First-principles data

With r2SCAN, we obtain for LiAlSi (F-43m) a vibrational entropy (50 K) of 1.5 J/(mol K), a vibrational entropy (100 K) of 10.2 J/(mol K), a vibrational entropy (200 K) of 36.3 J/(mol K), a vibrational entropy (298 K) of 59.4 J/(mol K), a vibrational entropy (600 K) of 106.8 J/(mol K) and a vibrational entropy (1000 K) of 144.0 J/(mol K).
With r2SCAN+rVV10, we obtain for CsSmZnTe3 (Cmcm) a vibrational entropy (50 K) of 60.6 J/(mol K), a vibrational entropy (100 K) of 135.6 J/(mol K), a vibrational entropy (200 K) of 229.8 J/(mol K), a vibrational entropy (298 K) of 287.4 J/(mol K), a vibrational entropy (600 K) of 391.2 J/(mol K) and a vibrational entropy (1000 K) of 467.4 J/(mol K).
Calculations on stannite Cu2ZnGeSe4 (I-42m) with r2SCAN yield a vibrational entropy (50 K) of 39.2 J/(mol K), a vibrational entropy (100 K) of 108.8 J/(mol K), a vibrational entropy (200 K) of 219.2 J/(mol K), a vibrational entropy (298 K) of 292.8 J/(mol K), a vibrational entropy (600 K) of 428.8 J/(mol K) and a vibrational entropy (1000 K) of 529.6 J/(mol K).
Calculations on orthorhombic Cs2Pd3S4 (Fmmm, no. 69) with r2SCAN+rVV10 yield a vibrational entropy (50 K) of 54.9 J/(mol K), a vibrational entropy (100 K) of 128.7 J/(mol K), a vibrational entropy (200 K) of 243.9 J/(mol K), a vibrational entropy (298 K) of 323.1 J/(mol K), a vibrational entropy (600 K) of 473.4 J/(mol K) and a vibrational entropy (1000 K) of 586.8 J/(mol K).
Calculations on BaLa2PtO5 (P4/mbm) with r2SCAN yield a vibrational entropy (50 K) of 27.0 J/(mol K), a vibrational entropy (100 K) of 83.7 J/(mol K), a vibrational entropy (200 K) of 180.9 J/(mol K), a vibrational entropy (298 K) of 252.9 J/(mol K), a vibrational entropy (600 K) of 396.0 J/(mol K) and a vibrational entropy (1000 K) of 507.6 J/(mol K).
With r2SCAN+U, we obtain for trigonal CrO6ScTe (P-31c, no. 163) a vibrational entropy (50 K) of 4.5 J/(mol K), a vibrational entropy (100 K) of 23.4 J/(mol K), a vibrational entropy (200 K) of 79.2 J/(mol K), a vibrational entropy (298 K) of 135.0 J/(mol K), a vibrational entropy (600 K) of 264.6 J/(mol K) and a vibrational entropy (1000 K) of 372.6 J/(mol K).
Calculations on rhombohedral Al2CO (R-3m, no. 166) with r2SCAN yield a vibrational entropy (50 K) of 0.4 J/(mol K), a vibrational entropy (100 K) of 5.6 J/(mol K), a vibrational entropy (200 K) of 26.0 J/(mol K), a vibrational entropy (298 K) of 48.4 J/(mol K), a vibrational entropy (600 K) of 103.2 J/(mol K) and a vibrational entropy (1000 K) of 150.4 J/(mol K).
With r2SCAN+U, we obtain for NaMnF3 (Pnma) a vibrational entropy (50 K) of 11.5 J/(mol K), a vibrational entropy (100 K) of 40.5 J/(mol K), a vibrational entropy (200 K) of 96.5 J/(mol K), a vibrational entropy (298 K) of 138.5 J/(mol K), a vibrational entropy (600 K) of 220.5 J/(mol K) and a vibrational entropy (1000 K) of 283.0 J/(mol K).
With r2SCAN+rVV10, we obtain for tetragonal TaTe4 (P4/ncc, no. 130) a vibrational entropy (50 K) of 31.5 J/(mol K), a vibrational entropy (100 K) of 86.5 J/(mol K), a vibrational entropy (200 K) of 162.0 J/(mol K), a vibrational entropy (298 K) of 210.0 J/(mol K), a vibrational entropy (600 K) of 295.5 J/(mol K) and a vibrational entropy (1000 K) of 359.0 J/(mol K).
Calculations on hexagonal Nb3S6V (P6322, no. 182) with r2SCAN yield a vibrational entropy (50 K) of 8 J/(mol K), a vibrational entropy (100 K) of 44 J/(mol K), a vibrational entropy (200 K) of 138 J/(mol K), a vibrational entropy (298 K) of 217 J/(mol K), a vibrational entropy (600 K) of 377 J/(mol K) and a vibrational entropy (1000 K) of 501 J/(mol K).
With r2SCAN, we obtain for orthorhombic CaN4WZn2 (Pmn21, no. 31) a vibrational entropy (50 K) of 12.8 J/(mol K), a vibrational entropy (100 K) of 46.4 J/(mol K), a vibrational entropy (200 K) of 113.6 J/(mol K), a vibrational entropy (298 K) of 168.8 J/(mol K), a vibrational entropy (600 K) of 288.0 J/(mol K) and a vibrational entropy (1000 K) of 384.8 J/(mol K).
Calculations on hexagonal CuDy3S7Si (P63, no. 173) with r2SCAN yield a vibrational entropy (50 K) of 36 J/(mol K), a vibrational entropy (100 K) of 113 J/(mol K), a vibrational entropy (200 K) of 251 J/(mol K), a vibrational entropy (298 K) of 352 J/(mol K), a vibrational entropy (600 K) of 548 J/(mol K) and a vibrational entropy (1000 K) of 698 J/(mol K).
Calculations on Cs2LiY(BH4)6 (Fm-3) with r2SCAN yield a vibrational entropy (50 K) of 65 J/(mol K), a vibrational entropy (100 K) of 153 J/(mol K), a vibrational entropy (200 K) of 313 J/(mol K), a vibrational entropy (298 K) of 442 J/(mol K), a vibrational entropy (600 K) of 755 J/(mol K) and a vibrational entropy (1000 K) of 1061 J/(mol K).
Calculations on orthorhombic FeO8RuSr4 (Cmmm, no. 65) with r2SCAN+U yield a vibrational entropy (50 K) of 22 J/(mol K), a vibrational entropy (100 K) of 90 J/(mol K), a vibrational entropy (200 K) of 225 J/(mol K), a vibrational entropy (298 K) of 333 J/(mol K), a vibrational entropy (600 K) of 552 J/(mol K) and a vibrational entropy (1000 K) of 725 J/(mol K).
With r2SCAN+U, we obtain for orthorhombic MgMnO4Zn (Imma, no. 74) a vibrational entropy (50 K) of 3.5 J/(mol K), a vibrational entropy (100 K) of 18.9 J/(mol K), a vibrational entropy (200 K) of 62.3 J/(mol K), a vibrational entropy (298 K) of 106.4 J/(mol K), a vibrational entropy (600 K) of 208.6 J/(mol K) and a vibrational entropy (1000 K) of 292.6 J/(mol K).
With r2SCAN, we obtain for orthorhombic CaO7Ti2Zn2 (Imm2, no. 44) a vibrational entropy (50 K) of 14 J/(mol K), a vibrational entropy (100 K) of 56 J/(mol K), a vibrational entropy (200 K) of 151 J/(mol K), a vibrational entropy (298 K) of 234 J/(mol K), a vibrational entropy (600 K) of 414 J/(mol K) and a vibrational entropy (1000 K) of 560 J/(mol K).
Calculations on tetragonal ordered MgSn0.5Si0.5P2 (I-4, no. 82) with r2SCAN yield a vibrational entropy (50 K) of 8.0 J/(mol K), a vibrational entropy (100 K) of 27.2 J/(mol K), a vibrational entropy (200 K) of 67.2 J/(mol K), a vibrational entropy (298 K) of 98.8 J/(mol K), a vibrational entropy (600 K) of 163.2 J/(mol K) and a vibrational entropy (1000 K) of 212.8 J/(mol K).
Calculations on monoclinic Lu2O6W (P2/c, no. 13) with r2SCAN yield a vibrational entropy (50 K) of 13.5 J/(mol K), a vibrational entropy (100 K) of 48.6 J/(mol K), a vibrational entropy (200 K) of 120.6 J/(mol K), a vibrational entropy (298 K) of 181.8 J/(mol K), a vibrational entropy (600 K) of 315.9 J/(mol K) and a vibrational entropy (1000 K) of 424.8 J/(mol K).
With r2SCAN+rVV10, we obtain for monoclinic AgCaLaTe3 (P21/m, no. 11) a vibrational entropy (50 K) of 46.8 J/(mol K), a vibrational entropy (100 K) of 117.0 J/(mol K), a vibrational entropy (200 K) of 209.4 J/(mol K), a vibrational entropy (298 K) of 266.4 J/(mol K), a vibrational entropy (600 K) of 369.6 J/(mol K) and a vibrational entropy (1000 K) of 445.8 J/(mol K).
Calculations on hexagonal SV (P63/mmc, no. 194) with r2SCAN yield a vibrational entropy (50 K) of 2.0 J/(mol K), a vibrational entropy (100 K) of 10.6 J/(mol K), a vibrational entropy (200 K) of 31.8 J/(mol K), a vibrational entropy (298 K) of 48.4 J/(mol K), a vibrational entropy (600 K) of 81.0 J/(mol K) and a vibrational entropy (1000 K) of 106.0 J/(mol K). Experimentally, SV (P63/mmc) has a standard entropy of 60.7 J/(mol K) (B8, 298 K).
Calculations on monoclinic AsCoMnO6 (C2/c, no. 15) with r2SCAN+U yield a vibrational entropy (50 K) of 3.6 J/(mol K), a vibrational entropy (100 K) of 19.8 J/(mol K), a vibrational entropy (200 K) of 72.9 J/(mol K), a vibrational entropy (298 K) of 126.9 J/(mol K), a vibrational entropy (600 K) of 254.7 J/(mol K) and a vibrational entropy (1000 K) of 362.7 J/(mol K).
Calculations on orthorhombic Ge2S3 (Pnma, no. 62) with r2SCAN+rVV10 yield a vibrational entropy (50 K) of 17.0 J/(mol K), a vibrational entropy (100 K) of 47.0 J/(mol K), a vibrational entropy (200 K) of 105.0 J/(mol K), a vibrational entropy (298 K) of 148.0 J/(mol K), a vibrational entropy (600 K) of 230.5 J/(mol K) and a vibrational entropy (1000 K) of 293.5 J/(mol K).
Calculations on monoclinic C3Na2O2 (C2/c, no. 15) with r2SCAN yield a vibrational entropy (50 K) of 10.5 J/(mol K), a vibrational entropy (100 K) of 42.7 J/(mol K), a vibrational entropy (200 K) of 102.9 J/(mol K), a vibrational entropy (298 K) of 148.4 J/(mol K), a vibrational entropy (600 K) of 242.9 J/(mol K) and a vibrational entropy (1000 K) of 322.7 J/(mol K).
With r2SCAN+rVV10, we obtain for orthorhombic C5HF4N (Pnma, no. 62) a vibrational entropy (50 K) of 29 J/(mol K), a vibrational entropy (100 K) of 64 J/(mol K), a vibrational entropy (200 K) of 122 J/(mol K), a vibrational entropy (298 K) of 172 J/(mol K), a vibrational entropy (600 K) of 292 J/(mol K) and a vibrational entropy (1000 K) of 406 J/(mol K).
With r2SCAN, we obtain for cubic AlBa2O6Ta (Fm-3m, no. 225) a vibrational entropy (50 K) of 12 J/(mol K), a vibrational entropy (100 K) of 48 J/(mol K), a vibrational entropy (200 K) of 130 J/(mol K), a vibrational entropy (298 K) of 202 J/(mol K), a vibrational entropy (600 K) of 354 J/(mol K) and a vibrational entropy (1000 K) of 476 J/(mol K).
With r2SCAN+U, we obtain for monoclinic Cl6LiRb2V (C2/m, no. 12) a vibrational entropy (50 K) of 67 J/(mol K), a vibrational entropy (100 K) of 160 J/(mol K), a vibrational entropy (200 K) of 297 J/(mol K), a vibrational entropy (298 K) of 389 J/(mol K), a vibrational entropy (600 K) of 558 J/(mol K) and a vibrational entropy (1000 K) of 684 J/(mol K).
Calculations on orthorhombic AtCl3 (Cmc21, no. 36) with r2SCAN+rVV10 yield a vibrational entropy (50 K) of 36.4 J/(mol K), a vibrational entropy (100 K) of 78.0 J/(mol K), a vibrational entropy (200 K) of 134.8 J/(mol K), a vibrational entropy (298 K) of 172.0 J/(mol K), a vibrational entropy (600 K) of 240.0 J/(mol K) and a vibrational entropy (1000 K) of 290.4 J/(mol K).
With r2SCAN, we obtain for Y2HfS5 (Pnma) a vibrational entropy (50 K) of 17.6 J/(mol K), a vibrational entropy (100 K) of 66.4 J/(mol K), a vibrational entropy (200 K) of 161.6 J/(mol K), a vibrational entropy (298 K) of 230.4 J/(mol K), a vibrational entropy (600 K) of 363.2 J/(mol K) and a vibrational entropy (1000 K) of 464.0 J/(mol K).
With r2SCAN+U, we obtain for NiCrO4 (Cmcm) a vibrational entropy (50 K) of 4.2 J/(mol K), a vibrational entropy (100 K) of 22.2 J/(mol K), a vibrational entropy (200 K) of 66.0 J/(mol K), a vibrational entropy (298 K) of 104.4 J/(mol K), a vibrational entropy (600 K) of 190.2 J/(mol K) and a vibrational entropy (1000 K) of 261.6 J/(mol K).
With r2SCAN, we obtain for trigonal BaMnO6Pt (P312, no. 149) a vibrational entropy (50 K) of 19.8 J/(mol K), a vibrational entropy (100 K) of 54.9 J/(mol K), a vibrational entropy (200 K) of 125.1 J/(mol K), a vibrational entropy (298 K) of 185.4 J/(mol K), a vibrational entropy (600 K) of 319.5 J/(mol K) and a vibrational entropy (1000 K) of 429.3 J/(mol K).
With r2SCAN+rVV10, we obtain for monoclinic Cd3Sb3Tl2 (C2/m, no. 12) a vibrational entropy (50 K) of 115.2 J/(mol K), a vibrational entropy (100 K) of 222.4 J/(mol K), a vibrational entropy (200 K) of 350.4 J/(mol K), a vibrational entropy (298 K) of 428.0 J/(mol K), a vibrational entropy (600 K) of 566.4 J/(mol K) and a vibrational entropy (1000 K) of 668.0 J/(mol K).
Calculations on α-As2Te3 (C2/m, no. 12) with r2SCAN+rVV10 yield a vibrational entropy (50 K) of 41.0 J/(mol K), a vibrational entropy (100 K) of 98.5 J/(mol K), a vibrational entropy (200 K) of 175.0 J/(mol K), a vibrational entropy (298 K) of 222.5 J/(mol K), a vibrational entropy (600 K) of 308.5 J/(mol K) and a vibrational entropy (1000 K) of 372.0 J/(mol K). When As2Te3 (C2/m) is measured, the standard entropy is 226.4 J/(mol K) (monoclinic, 298.15 K).